We ran PBEsol+D3(BJ) on Au substituting for Hg in HgZn2S2Se (P3m1) (1 in 4) (remark: doubtful) and found that its total spin moment ms of the cell is 0.455 μ_B and its largest local magnetic moment (spin contribution) is 0.102 μ_B. When Rb2SeBr4 (I4/mmm) ((110) biaxial strain, ε = +2%) is calculated with SG4, the frequency of the lowest Γ-point optical mode (negative values denote imaginary frequencies) is 27.64 cm⁻¹, the mean high-frequency relative permittivity is 3.184 and the orientationally averaged refractive index in the long-wavelength limit is 1.784. When YNi2Si2 (P4/nmm) is calculated with HSE06 hybrid DFT, the heat of formation is -0.9 eV per atom. We ran r2SCAN+DMFT at 600 K with a fixed double counting on Co4Ni5 (I4/mmm) (double counting: fixed, bands: r2scan, kelvin: 600) and found that its DMFT magnetic-ion character of the band-edge states (lesser of the two edge values, 0 if there is no gap or a broad band defines it) is 0.00 %. We ran OFR2 on CaMgAu2 (P4/mmm) and found that its electronic DOS in a window of about ±0.4 eV centered on the Fermi energy is 0.385 states/eV per atom. When Na6WP4 (P63mc) (calculated at 300 K) is calculated with r2SCAN meta-GGA, the median phonon mean free path for heat conduction is 29 nm, the median vg of heat-carrying phonons is 2.3 km/s and the median relaxation time of heat-carrying phonons is 11 ps. When mobile electrons in MgSc2O4 (Fd-3m) is calculated with HSE06 + SOC, the absolute Seebeck coefficient S(T = 600 K) at doping level N = 1e+18 cm⁻³ is -629 μV/K, the absolute Seebeck coefficient S(T = 600 K) at doping level N = 1e+19 cm⁻³ is -432 μV/K, the absolute Seebeck coefficient S(T = 600 K) at doping level N = 1e+20 cm⁻³ is -239 μV/K and the absolute Seebeck coefficient S(T = 600 K) at doping level N = 1e+21 cm⁻³ is -86 μV/K. When CsLuBeSe3 (Cmcm) is calculated with HSE06 hybrid DFT, the computed band gap Eg is 3.0 eV. We ran r2SCAN meta-GGA on Ti3Rh2IrGa3 (P-62m) and found that its Re εr at 633 nm wavelength is 15 and its ε2 at 633 nm is 22. We ran r2SCAN meta-GGA on Sc4BiS2 (Cmcm) and found that its plasma frequency is 2.10 eV, its root mean square (RMS) electron velocity on the Fermi surface is 3.09 ×10⁵ m/s, its ρ0λ product is 35.6 ×10⁻¹⁶ Ω m², its smallest principal plasma frequency is 1.77 eV, its maximum plasma frequency is 2.42 eV and its ρ0λ along the best axis is 27.3 ×10⁻¹⁶ Ω m². We ran r2SCAN meta-GGA on CaNi2Al9 (I41/amd) and found that its mean Bader basin volume V_Bader of Ca is 14.2 Å³, its mean Bader basin volume V_Bader of Ni is 24.2 Å³ and its mean Bader basin volume V_Bader of Al is 14.3 Å³. We ran HSE06 hybrid DFT on Rb3H3As2O8 (P1) and found that its computed band gap Eg is 5.8 eV.